DFT results

Q: What does r²SCAN give for Au1 Ca2 Ga7 (P4mm, tetragonal)?
A: The unit cell volume is 197.3 Å³ and the number of atoms in the cell is 10.

Task: estimate the optB86b-vdW result for Cu2 Se3 Si1 (Cm, monoclinic).
Answer: unit cell volume (Z = 2) 252.1 Å³

Q: What does r2SCAN+U give for Br4 Cs7 I7 V2 (C2/m, monoclinic)?
A: The unit cell volume (40 atoms) is 1930 Å³.

Q: What does LAK give for Zn2LaSi2 (P4/mmm)?
A: The unit cell volume (Z = 1) is 96.25 Å³ and the volume per atom is 19.25 Å³.

Q: What does r2SCAN+rVV10 give for K1 O6 Te1 V1 (P3, trigonal)?
A: The unit cell volume (9 atoms) is 131.2 Å³.

Task: estimate the LDA result for Ga4 S4 Se1 Te1 (Imm2, orthorhombic).
Answer: unit cell volume 478.5 Å³ and number of formula units Z 2

Task: estimate the r²SCAN result for Pb8 S8 Se1 Sn2 Te1 (Amm2, orthorhombic).
Answer: unit cell volume 1106 Å³ and number of atoms in the cell 40

Task: estimate the r²SCAN result for Al3 V1 Zr2 (P6_3/mmc, hexagonal).
Answer: unit cell volume 429.6 Å³ and number of formula units Z 4

Q: What does r²SCAN give for Ti6Fe5Ir (Cmmm)?
A: The unit cell volume is 322.6 Å³ and the number of formula units Z is 2.

Q: What does PBE+U give for perovskite cesium cadmium fluoride?
A: The unit cell volume (5 atoms) is 94.90 Å³ and the volume per atom is 18.98 Å³.

Task: estimate the PET-OMat-S (machine-learned potential) result for B4 Co3 Ni5 (Amm2, orthorhombic).
Answer: unit cell volume 208.3 Å³ and number of atoms in the cell 24

Q: What does MACE-MPA-0 (machine-learned potential) give for Co3 Pt1 Ti4 (C2/m, monoclinic) (remark: doubtful)?
A: The unit cell volume is 224.0 Å³, the number of formula units Z is 2 and the volume per atom is 14.00 Å³.

Q: What does r2SCAN+D4 give for Sb2TeSe2 (Pnma)?
A: The unit cell volume is 620.8 Å³ and the number of formula units Z is 4.

Q: What does rVV10 give for BP (P63/mmc)?
A: The unit cell volume (4 atoms) is 66.33 Å³.

Task: estimate the r²SCAN result for Mg3 Se4 Sn1 (Cmmm, orthorhombic).
Answer: unit cell volume 358.4 Å³, number of formula units Z 2 and volume per atom 22.40 Å³

Q: What does SCAN+rVV10 give for CoSi2 (I4/mcm)?
A: The unit cell volume is 139.6 Å³ and the number of formula units Z is 4.

Q: What does HSE06 give for barium titanium selenide (Pm-3m, cubic)?
A: The unit cell volume is 127.2 Å³ and the number of atoms in the cell is 5.

Task: estimate the HSE06+D3 result for bismuth orthosilicate (I-43d, cubic).
Answer: unit cell volume 1062 Å³ and number of atoms in the cell 76

Task: estimate the r²SCAN result for Al1 Ca2 Cu3 Ge4 (P-4m2, tetragonal).
Answer: unit cell volume (Z = 1) 176.4 Å³ and volume per atom 17.64 Å³

Task: estimate the r²SCAN result for AlTa3N6 (Ia-3).
Answer: unit cell volume (Z = 8) 888.8 Å³

Q: What does r²SCAN give for Si1 Tc1 (Pm-3m, cubic)?
A: The unit cell volume (2 atoms) is 25.60 Å³.

Task: estimate the MACE-MPA-0 (machine-learned potential) result for Pd7 Ti1 (I4/mmm, tetragonal).
Answer: unit cell volume (16 atoms) 244.8 Å³ and volume per atom 15.30 Å³

Q: What does r2SCAN+rVV10 give for AgPt2O4 (R-3m)?
A: The unit cell volume (hexagonal axes, 21 atoms) is 275.7 Å³ and the volume per atom is 13.13 Å³.

Task: estimate the Tersoff (force field) result for Ge1 Si5 (P3m1, trigonal).
Answer: unit cell volume (6 atoms) 122.6 Å³

Q: What does LDA give for TlSe-type InGaTe2 (I4/mcm, tetragonal)?
A: The unit cell volume is 450.3 Å³ and the number of formula units Z is 4.

Task: estimate the r²SCAN result for Cu3 Nb2 O8 (P-1, triclinic) (remark: not the ground state).
Answer: unit cell volume (13 atoms) 149.8 Å³

Task: estimate the r²SCAN result for Be2 Pb1 Se1 Sn1 Te3 (Pm, monoclinic).
Answer: unit cell volume (8 atoms) 226.1 Å³

Task: estimate the PBEsol result for Mo1 Ru1 (P4/mmm, tetragonal).
Answer: unit cell volume 28.69 Å³, number of atoms in the cell 2 and volume per atom 14.34 Å³

Q: What does LDA give for nitratine (sodium nitrate) (R-3c, rhombohedral)?
A: The unit cell volume (hexagonal axes, Z = 6) is 341.1 Å³.

Q: What does LDA give for Ga1 N2 Y1 (P3m1, trigonal)?
A: The unit cell volume is 57.25 Å³ and the number of atoms in the cell is 4.

Q: What does r²SCAN give for Bi1 Mg8 (I4/mmm, tetragonal)?
A: The unit cell volume (18 atoms) is 421.6 Å³.

Q: What does PBEsol give for As5 Mo3 Ta1 W1 (P3m1, trigonal)?
A: The unit cell volume is 161.1 Å³, the number of formula units Z is 1 and the volume per atom is 16.11 Å³.